Calculated properties

FeTaSe4 (iron tantalum selenide) (space group Pmn21); r²SCAN+rVV10; states at Fermi level with spin-orbit coupling 0.17 per eV per atom
Ag3Ge4Te8 (space group C2/m); r²SCAN+rVV10; states at Fermi level with spin-orbit coupling 0.47 per eV per atom
TaVSi2As2 (space group P4mm); DFT (r2SCAN); states at Fermi level with spin-orbit coupling 0.22 per eV per atom
ZrTiTe4 (space group P2/m); r²SCAN+rVV10; states at Fermi level with spin-orbit coupling 0.37 per eV per atom
L21 Cu2MnSn; DFT (r2SCAN); states at Fermi level with spin-orbit coupling 0.26 per eV per atom
full-Heusler Ni2ZrSn; DFT (r2SCAN); states at Fermi level with spin-orbit coupling 0.51 per eV per atom
Bi2Ru2O7 pyrochlore; DFT (r2SCAN); states at Fermi level with spin-orbit coupling 0.26 per eV per atom
Y5Ge2Bi2 (space group Cmce); r²SCAN+rVV10; states at Fermi level with spin-orbit coupling 0.67 per eV per atom
Ba-Au-Sn compound BaAu10Sn (space group Pmmm); DFT (r2SCAN); states at Fermi level with spin-orbit coupling 0.38 per eV per atom
Ta3NbW (space group C2/m); DFT (r2SCAN); states at Fermi level with spin-orbit coupling 1.10 per eV per atom; cohesive energy with spin-orbit coupling 7.33 eV/atom
Mn-Ni-Pt-In compound MnNiPtIn (space group F-43m); DFT (r2SCAN); states at Fermi level with spin-orbit coupling 0.60 per eV per atom
Hf-Co-Ni compound HfCo2Ni (space group P4/mmm); DFT (r2SCAN); states at Fermi level with spin-orbit coupling 0.54 per eV per atom; cohesive energy with spin-orbit coupling 5.20 eV/atom